Simulation summary

We ran r²SCAN-L on IrPt (space group I41/amd) and found that its unit cell volume (8 atoms) is 120.6 Å³ and its volume per atom is 15.07 Å³.
When In2PdNi3 (space group P-6m2) is calculated with r2SCAN meta-GGA, the unit cell volume is 96.39 Å³, the number of atoms in the cell is 6 and the volume per atom is 16.06 Å³.
We ran GGA-PBE on AlB2-type lutetium diboride and found that its unit cell volume is 33.63 Å³ and its number of atoms in the cell is 3.
We ran r2SCAN meta-GGA on Fe5Al4Si (space group P4/mmm) and found that its unit cell volume is 120.7 Å³ and its number of formula units Z is 1.
We ran r²SCAN+rVV10 on beryllium imide (space group Pmn2_1) and found that its unit cell volume (6 atoms) is 49.02 Å³.
We ran revPBE on Ga3AlO6 (space group R3) and found that its unit cell volume (hexagonal axes) is 299.8 Å³, its number of formula units Z is 3 and its volume per atom is 9.994 Å³.
When VRuO4 (space group Cmmm) is calculated with CHGNet 0.3.0 (machine-learned potential) (remark: doubtful: it relaxed to a cell whose proportions differ from the given one's by over 8%), the unit cell volume (Z = 2) is 127.9 Å³.
We ran HSE12 on Ta6CN5 (space group P-31m) and found that its unit cell volume (Z = 1) is 126.2 Å³ and its volume per atom is 10.52 Å³.
We ran r2SCAN meta-GGA on LiNiSi (space group Pnma) and found that its unit cell volume (12 atoms) is 156.0 Å³ and its volume per atom is 13.00 Å³.
We ran r2SCAN meta-GGA on Mg2RhPd (space group P4/mmm) and found that its unit cell volume is 60.60 Å³ and its number of atoms in the cell is 4.
We ran HSE06 hybrid DFT on CdHg4SeTe4 (space group R3m) and found that its unit cell volume (hexagonal axes) is 1024 Å³, its number of formula units Z is 3 and its volume per atom is 34.12 Å³.
When LaMgZn2Al2 (space group P-3m1) is calculated with MACE-MPA-0 (machine-learned potential), the unit cell volume (6 atoms) is 124.7 Å³.